First-principles data

## potassium difluoroiodate (No. 29)
r2SCAN+rVV10 results
unit cell volume: 400.8 Å³
number of formula units Z: 4

## SnSeO (No. 144)
DFT (r2SCAN) results
unit cell volume: 228.1 Å³
number of atoms in the cell: 9

## KLi2LaI6 (No. 146)
DFT-PBEsol results
unit cell volume (hexagonal axes): 1116 Å³
number of atoms in the cell: 30

## KSc(SO4)2 (No. 164)
DFT (r2SCAN) results
unit cell volume (12 atoms): 179.5 Å³

## ThO(CN2) (No. 63)
DFT (r2SCAN) results
unit cell volume (Z = 4): 261.4 Å³

## YCBr (No. 12)
optB86b-vdW results
unit cell volume (Z = 4): 257.8 Å³

## Li7Fe4VO12 (C2)
PBE+U results
unit cell volume: 432.5 Å³
number of atoms in the cell: 48

## ordered Hf0.5Ti0.5Se2 (No. 141)
PET-MAD-S 1.6 (machine-learned potential) results
unit cell volume: 623.3 Å³
number of atoms in the cell: 24

## KNaHgTe2 (No. 119)
r2SCAN+rVV10 results
unit cell volume (Z = 2): 325.7 Å³
volume per atom: 32.57 Å³

## SrCaHgGe (I-4m2)
MACE-MPA-0 (machine-learned potential) results
unit cell volume (8 atoms): 224.5 Å³

## La4GeSi3 (No. 25)
DFT (r2SCAN) results
unit cell volume: 209.6 Å³
number of formula units Z: 1
volume per atom: 26.20 Å³

## Nb4V3WAl4 (No. 10)
DFT (r2SCAN) results
unit cell volume: 189.7 Å³
number of formula units Z: 1
volume per atom: 15.81 Å³

## Sr2PdZnSi6 (No. 8)
DFT-PBE results
unit cell volume: 383.9 Å³
number of formula units Z: 2

## Nb2WTaC4 (No. 8)
PET-OMat-S (machine-learned potential) results
unit cell volume (16 atoms): 182.3 Å³
volume per atom: 11.40 Å³

## Ti2RuIr2SiO12 (Cmmm)
r2SCAN+U results
unit cell volume (Z = 2): 363.6 Å³

## C15 HfNi2 (No. 227)
SevenNet-0 (machine-learned potential) results
unit cell volume: 330.3 Å³
number of atoms in the cell: 24

## Cd5ZnS4Se2 (No. 8)
Stillinger-Weber (force field) results
unit cell volume: 596.8 Å³
number of formula units Z: 2

## Ge2SeTe (R-3m)
PET-MAD-S 1.6 (machine-learned potential) results
unit cell volume (hexagonal axes, 12 atoms): 294.4 Å³

## BaS·8H2O (No. 38)
r2SCAN+rVV10 results
unit cell volume (52 atoms): 418.6 Å³

## cubic CaTiO3 (Pm-3m)
DFT-PBE results
unit cell volume (5 atoms): 58.58 Å³

## NaSrCdBi (No. 216)
SevenNet-0 (machine-learned potential) results
unit cell volume: 504.8 Å³
number of atoms in the cell: 16

## Os2Ir3Ga2Al7 (P-4n2)
DFT (r2SCAN) results
unit cell volume: 814.8 Å³
number of formula units Z: 4

## GaAl4P3As2 (Imm2)
PET-MAD-S 1.6 (machine-learned potential) results
unit cell volume: 428.3 Å³
number of atoms in the cell: 20

## ScCo3B2 (No. 191)
vdW-DF2 results
unit cell volume (Z = 1): 65.29 Å³
volume per atom: 10.88 Å³

## Li9MnFe6(PO4)8 (No. 6)
r2SCAN+U results
unit cell volume (Z = 1): 578.5 Å³

## CsTiS2 (No. 71)
DFT (r2SCAN) results
unit cell volume: 524.0 Å³
number of atoms in the cell: 16

## uranium arsenide (No. 166)
DFT (r2SCAN) results
unit cell volume (hexagonal axes): 154.1 Å³
number of formula units Z: 3

## Cs3LuCl6 (No. 14)
DFT (r2SCAN) results
unit cell volume: 756.8 Å³
number of formula units Z: 2

## barium fluorosilicate (No. 225)
hybrid DFT (HSE06) results
unit cell volume: 629.1 Å³
number of atoms in the cell: 32

## L12-ordered Fe3Pt
DFT-PBEsol results
unit cell volume (Z = 1): 49.74 Å³
volume per atom: 12.43 Å³

## LuZrPd2Sb2 (No. 164)
MACE-MPA-0 (machine-learned potential) results
unit cell volume (6 atoms): 124.1 Å³

## GeZrO3 (No. 221)
DFT-PBE results
unit cell volume: 70.99 Å³
number of formula units Z: 1
volume per atom: 14.20 Å³